Simulation summary

Compound, Space group, Method, Result
CsI3, Pnma, optB88-vdW, cell volume V (16 atoms) 767.8 Å³; volume per atom 47.99 Å³
BaLa2Cd, P4mm, optPBE-vdW, cell volume V 153.0 Å³; number of formula units Z 1
PdPtAuZn, I4/mmm, vdW-DF2, cell volume V 278.1 Å³; number of formula units Z 4
Sr2Zr7O16, R-3, MACE-MPA-0 (machine-learned potential), "cell volume V (hexagonal axes, Z = 3) 989.2 Å³"
Na2Yb9Sn3O4, Cmmm, r²SCAN+rVV10, cell volume V (36 atoms) 741.6 Å³
MgPd4, Cmmm, DFT (r2SCAN), cell volume V (20 atoms) 302.0 Å³
Ni6Ga4MgAl, I4/mmm, DFT-PBEsol, cell volume V (24 atoms) 290.3 Å³
Ba2TaSnO6, Fm-3m, DFT (LDA), cell volume V 579.1 Å³; number of atoms in the cell 40; volume per atom 14.48 Å³